DFT results

Calculations on a NiAs/Ga<sub>2</sub>AsP (001) Schottky junction with r2SCAN with HSE06 band edges (remark: this method failed a lab check: a barrier's change between two contacts on one III–V crystal; this method failed a lab check: a barrier's change between two nitrides or other such compounds on Si or Ge) yield an n-SBH of 1.17 eV and a p-SBH of 0.64 eV.
With r2SCAN+rVV10 with HSE06 band edges, we obtain for an Ag (100) contact to single-layer SnSe (remark: this method failed a lab check: a barrier's change between two contacts, against spectra) an n-SBH of 0.58 eV and a p-SBH of 0.965 eV.
With r2SCAN+rVV10 with HSE06 band edges, we obtain for P-6m2 WN(10-12) on Cmc21 Gd3GaO6(110) (remark: this method failed a lab check: a barrier's change between two metals on one substrate; 4f levels left out) an n-SBH of 2.01 eV and a p-SBH of 3.31 eV.
Calculations on Al (111) (Fm-3m) on InF<sub>3</sub> (01-12) (R-3c), coincidence cell 2 with r2SCAN+rVV10 with HSE06 band edges (remark: this method failed a lab check: a barrier's change between two metals on one substrate) yield an n-SBH of 0.400 eV and a p-SBH of 6.04 eV.
With r2SCAN with HSE06 band edges, we obtain for a La<sub>5</sub>Si<sub>3</sub>/Si (001) Schottky junction, with interfacial C (remark: this method failed its lab check) an n-SBH of 0.22 eV and a p-SBH of 0.90 eV.
Calculations on a Cr<sub>3</sub>Si/Si (001) Schottky junction, with interfacial Pt with r2SCAN with HSE06 band edges (remark: this method failed its lab check) yield an n-SBH of 0.65 eV and a p-SBH of 0.47 eV.
Calculations on P-6m2 WN(10-10) on R-3m CdCN2(01-12) with r2SCAN+rVV10 with HSE06 band edges (remark: this method failed a lab check: a barrier's change between two metals on one substrate) yield an n-SBH of 2.15 eV and a p-SBH of 1.45 eV.
With r2SCAN+rVV10 with HSE06 band edges, we obtain for NiSi (111) (Pnma) on SnF<sub>3</sub> (100) (Fm-3m) (remark: this method failed a lab check: a barrier's change between two metals on one substrate) an n-SBH of 1.56 eV and a p-SBH of 2.41 eV.
Calculations on ZrIr<sub>3</sub> (110) (Pm-3m) on La<sub>2</sub>Zr<sub>2</sub>O<sub>7</sub> (110) (Fd-3m) with r2SCAN+rVV10 with HSE06 band edges (remark: this method failed a lab check: a barrier's change between two metals on one substrate) yield an n-SBH of 1.99 eV and a p-SBH of 3.56 eV.
With r2SCAN with HSE06 band edges, we obtain for a Re/In<sub>2</sub>AsP (110) Schottky junction (remark: this method failed a lab check: a barrier's change between two contacts on one III–V crystal; this method failed a lab check: a barrier's change between two nitrides or other such compounds on Si or Ge) an n-SBH of -0.169 eV and a p-SBH of 0.920 eV.
Calculations on VRh<sub>3</sub> (111) (Pm-3m) on RuAs<sub>2</sub> (010) (Pnnm) with r2SCAN+rVV10 with HSE06 band edges (remark: this method failed a lab check: a barrier's change between two metals on one substrate) yield an n-SBH of 0.0663 eV and a p-SBH of 0.932 eV.
With r2SCAN+rVV10 with HSE06 band edges, we obtain for a Cd (0001) contact to single-layer arsenene (remark: this method failed a lab check: a barrier's change between two contacts, against spectra) an n-SBH of 0.488 eV and a p-SBH of 1.62 eV.
Calculations on Cmcm Zr3AlN(021) on Pnma Zr3N4(100) with r2SCAN+rVV10 with HSE06 band edges (remark: this method failed a lab check: a barrier's change between two metals on one substrate) yield an n-SBH of 0.09 eV and a p-SBH of 1.86 eV.
With r2SCAN+rVV10 with HSE06 band edges, we obtain for a NiTe<sub>2</sub> contact to single-layer PtTe<sub>2</sub> (remark: this method failed a lab check: a barrier's change between two contacts, against spectra) an n-SBH of 0.623 eV and a p-SBH of 0.028 eV.
Calculations on a ScGa<sub>3</sub>/GaN (10-10) Schottky junction with r2SCAN with HSE06 band edges (remark: this method failed its lab check) yield an n-SBH of 0.66 eV and a p-SBH of 2.49 eV.
Calculations on Zr3Si2 on Si(001), with segregated Te with r2SCAN with HSE06 band edges (remark: this method failed its lab check) yield an n-SBH of 0.28 eV and a p-SBH of 0.84 eV.
With r2SCAN+rVV10 with HSE06 band edges, we obtain for Nb (110) (Im-3m) on Mg<sub>4</sub>Ta<sub>2</sub>O<sub>9</sub> (0001) (P-3c1), coincidence cell 2 (remark: this method failed a lab check: a barrier's change between two metals on one substrate) an n-SBH of 1.66 eV and a p-SBH of 4.22 eV.
Calculations on NbN (10-10) (P-6m2) on AlInN<sub>2</sub> (010) (Pmc2<sub>1</sub>) [wurtzite (10-10)] with r2SCAN+rVV10 with HSE06 band edges (remark: this method failed a lab check: a barrier's change between two metals on one substrate) yield an n-SBH of 0.04 eV and a p-SBH of 2.48 eV.
Calculations on a Ru<sub>2</sub>Si/Si (001) Schottky junction, with interfacial In with r2SCAN with HSE06 band edges (remark: this method failed its lab check) yield an n-SBH of 0.52 eV and a p-SBH of 0.60 eV.
Calculations on Pd<sub>2</sub>Si (11-21) (P-62m) on Li<sub>2</sub>CN<sub>2</sub> (101) (I4/mmm) with r2SCAN+rVV10 with HSE06 band edges (remark: this method failed a lab check: a barrier's change between two metals on one substrate) yield an n-SBH of 2.23 eV and a p-SBH of 2.68 eV.
Calculations on Pd (110) (Fm-3m) on SrNiF<sub>6</sub> (11-20) (R-3m) with r2SCAN+rVV10 with HSE06 band edges (remark: this method failed a lab check: a barrier's change between two metals on one substrate) yield an n-SBH of 0.532 eV and a p-SBH of 3.30 eV.
Calculations on FePt (101) (P4/mmm) on RhF<sub>3</sub> (11-20) (R-3c) with r2SCAN+rVV10 with HSE06 band edges (remark: this method failed a lab check: a barrier's change between two metals on one substrate) yield an n-SBH of 1.46 eV and a p-SBH of 1.74 eV.
With r2SCAN+rVV10 with HSE06 band edges, we obtain for MoP<sub>2</sub> (010) (Cmc2<sub>1</sub>) on GaTe (20-1) (C2/m) (remark: this method failed a lab check: a barrier's change between two metals on one substrate) an n-SBH of 1.01 eV and a p-SBH of 0.644 eV.
Calculations on Cr(110) on YVO4(100) (zircon structure) with r2SCAN+rVV10 with HSE06 band edges yield an n-SBH of 0.438 eV.